Simulation summary

We ran r2SCAN with HSE06 band edges on substitutional vanadium on the Si site in 4H-SiC [P6_3mc, no. 186] (at (0, 0, 0), Wyckoff 2a) and found that its transition level above valence band (+1/0) is 1.48 eV, its transition level below conduction band (+1/0) is 1.66 eV, its transition level above valence band (0/-1) is 2.23 eV and its transition level below conduction band (0/-1) is 0.91 eV. In the lab, SiC (4H, P63mc) shows a defect level above the valence band of 1.4 eV (for V, donor), a defect level below the conduction band of 1.6 eV (for V, donor, V4+/V5+, approximate, Hall effect), a defect level below the conduction band of 0.8 eV (for V, acceptor, Hall effect) and a defect level below the conduction band of 0.9 eV (for V, acceptor, V1/V2 centre, DLTS).
We ran r2SCAN+U on trigonal K3NiOs2O9 [P-3m1, no. 164] and found that its largest spin moment within a sphere is 1.76 μB.
We ran r2SCAN shifted to the HSE06 gap on tetragonal tungsten bronze Ba3ZrNb4O15 and found that its onset of direct absorption at 1 per μm is 4.39 eV, its theoretical onset above band gap is 0.68 eV, its onset of direct absorption at 10 per μm is 4.82 eV, its direct absorption at 589 nm is 0.00 per μm and its efficiency of an ideal solar cell 0.5 μm thick by direct absorption is 0.0 %.
We ran r2SCAN with HSE06 band edges on antisite Bi on the Sb sublattice in kyawthuite (BiSbO4) (remark: further charges may be stable) and found that its zero phonon line (hole capture at charge -2) is 2.91 eV, its relaxation energy (hole capture at charge -2) is 0.79 eV, its mean phonon energy (hole capture at charge -2) is 64 meV, its lower bound on the Huang Rhys factor (hole capture at charge -2) is 12.3 and its emission peak if radiative (hole capture at charge -2) is 2.11 eV.
We ran r²SCAN on the Cs 3d core level of CsCrCl3 [C2/c] (reference: caesium, in space group 229) and found that its binding energy from the valence band top is 725.29 eV, its binding energy shift is -1.31 eV, its initial state part of the shift is -2.75 eV and its screening part of the shift is 1.44 eV.
When F on Se's site in OsSbSe [P21/c] (in the growth that favours it most) is calculated with r2SCAN with HSE06 band edges, the formation energy with Fermi level at valence band top (charge +1) is 2.38 eV, the formation energy with Fermi level at valence band top (charge 0) is 3.21 eV, the formation energy with Fermi level at valence band top (charge -1) is 4.10 eV, the formation energy with Fermi level at valence band top (charge -2) is 5.76 eV and the formation energy with Fermi level at valence band top (charge -3) is 7.19 eV.
We ran r2SCAN with HSE06 band edges on Si on Ga's site in In3GaN4 [Cm] (in equilibrium with the phases into which the crystal would decompose) (remark: further charges may be stable; Its formation energy is below zero at every Fermi level, so either the crystal takes up this defect in bulk, or a competing phase that would limit it isn't listed) and found that its formation energy with Fermi level at valence band top (charge +1) is -1.12 eV and its formation energy with Fermi level at valence band top (charge 0) is -0.12 eV.
We ran r2SCAN with HSE06 band edges on LaRu2 on diamond(001) (remark: this method failed its lab check) and found that its electron barrier is 3.93 eV and its hole barrier is 1.36 eV.
We ran r2SCAN+rVV10 on the (100) chalcopyrite ZnSiSb2 surface and found that its surface energy is 0.76 J/m2.
When K2MnCl6 [Fm-3m] is calculated with r2SCAN+U, the bulk over shear modulus is 1.83, the longitudinal sound speed is 3.45 km/s, the transverse sound speed is 1.94 km/s, the mean sound speed is 2.16 km/s, the Debye temperature is 219 K and the minimum lattice thermal conductivity is 0.47 W/(m K).
We ran r²SCAN on rhombohedral Ag2Ta4O11 [R-3c, no. 167] and found that its highest mode slope is 5.2 cm-1/GPa, its highest mode Gruneisen parameter is 1.11, its least Gruneisen parameter of modes from 50 cm-1 is -2.8 and its bulk modulus is 187 GPa.
When BiTeCl [P63mc] (at 600 K) is calculated with r2SCAN+rVV10, the median speed (heat carriers along the worst direction) is 0.83 km/s and the median lifetime (heat carriers along the worst direction) is 15 ps.
When cubic Ba2BiInO6 [Fm-3m, no. 225] is calculated with r2SCAN+rVV10, the shear modulus is 83 GPa and the Young's modulus is 207 GPa.
When Fm-3m ZrO2(110)/R-3 MgTiO3(01-12), fit 2 is calculated with r2SCAN+rVV10 with HSE06 band edges, the valence offset (film less substrate) is 0.268 eV and the conduction offset (film less substrate) is -0.00313 eV.
When SrZr0.5Ti0.5O3/BiInO3 on SrZr0.5Ti0.5O3(001) is calculated with a dielectric-dependent hybrid + spin-orbit coupling (remark: this method failed a lab check: barrier for electrons), the electron barrier from the first layer into the second is 0.018 eV.
When monoclinic LiSrLuS3 [C2/m, no. 12] is calculated with HSE06, the theoretical band gap is 2.65 eV.
When orthorhombic Nb6VAu [Cmmm, no. 65] is calculated with r²SCAN, the mean Bader basin volume (Nb) is 17.0 Å³, the mean Bader basin volume (V) is 13.5 Å³ and the mean Bader basin volume (Au) is 22.9 Å³.
When rhombohedral MgZr(BO3)2 [R-3, no. 148] is calculated with r²SCAN, the rms displacement at 298 K (Mg, c) is 0.076 Å, the rms displacement at 298 K (Mg, perpendicular to c) is 0.073 Å, the rms displacement at 298 K (Zr, c) is 0.063 Å, the rms displacement at 298 K (Zr, perpendicular to c) is 0.065 Å, the rms displacement at 298 K (B, c) is 0.075 Å and the rms displacement at 298 K (B, perpendicular to c) is 0.065 Å.
We ran r²SCAN on Zr2ON2 [P1] and found that its mean Bader charge (Zr) is 2.44 e, its mean Bader charge (O) is -1.38 e and its mean Bader charge (N) is -1.75 e.
When NaSiP [Cmcm] is calculated with r²SCAN, the sunlight absorbed by an opaque piece is 71 %, the daylight through a 10 nm film is 74 %, the width of hyperbolic range is 0.50 eV and the mean interband ε2 from 800 to 2500 nm is 5.1.
We ran r²SCAN on tetragonal Sc5IrGa4 [P4/mmm, no. 123] and found that its colour CIELAB (L*) is 80, its colour CIELAB (a*) is 0.00, its colour CIELAB (b*) is 3 and its colour CIELAB (C*) is 3.
When rhombohedral BaSnF6 [R-3, no. 148] is calculated with rev-vdW-DF2, the volume is 14.8 Å³/atom.
We ran r²SCAN on orthorhombic K3PH6 [Cmc2_1, no. 36] and found that its hole mass (along b) is 1.3 m_e, its hole mass (along c) is 3.8 m_e and its hole mass (along a) is 18 m_e.
We ran r²SCAN on a neutral Ba vacancy (site 3 of 3) in trigonal Ba3MgTaNbO9 [P3m1, no. 156] (30-atom cell, μ_i = μ_i(pure element)) and found that its formation energy is 9.80 eV.